Computed values

Calculations on F6 H1 Pb1 Tl1 in P1 with DFT (PBEsol) (remark: without LO-TO splitting) yield a top optical phonon of 1556 cm⁻¹.